First-principles data

Formula & Functional & Magnetic moment [μB per formula unit] \\
\hline
α-VNaO$_{2}$ & r2SCAN+U+rVV10 & 0.00 \\